First-principles data

Formula  Space group  Case  Theory  Remark  Result
La3NiPd3  Imm2  -  DFT (r2SCAN)  -  plasma frequency 2.97 eV; rms Fermi velocity 3.44 ×10⁵ m/s; resistivity times mean free path 20.9 ×10⁻¹⁶ Ω m²; lowest plasma frequency 2.33 eV; highest plasma frequency 3.28 eV; resistivity times mean free path along best axis 17.9 ×10⁻¹⁶ Ω m²
Al₂ZnAg₃  Pmmn  -  DFT (r2SCAN)  -  quadrupole coupling size (Al) 4.16 MHz; highest NQR line (Al) 1.23 MHz
ZnBa₈Ge₂  C2/m  -  DFT (r2SCAN)  -  states at the Fermi level 0.36 per eV per atom
amorphous Zr95La5 oxynitride with 20% N  -  -  r²SCAN+rVV10  a learned potential made the glass  density 5.55 g/cm³
ZnCu₂RhBa₄  P6̄m2  -  r²SCAN+rVV10  -  reflectance (450 nm) 49 %; reflectance (550 nm) 47 %; reflectance (633 nm) 55 %; reflectance (650 nm) 56 %
Pt₄ZrSc₅  P4/mmm  -  DFT (r2SCAN)  -  width of hyperbolic range 0.00 eV; mean interband ε2 from 800 to 2500 nm 36
Be2GeSiAs4  I-4  neutral Ge vacancy, Ge-rich  DFT (r2SCAN)  ends as As on Ge's site beside a vacancy of As  change of net moment 0.0 μB
TeSe  Fm3̄m  -  r²SCAN+rVV10  -  volume 26.7 Å³/atom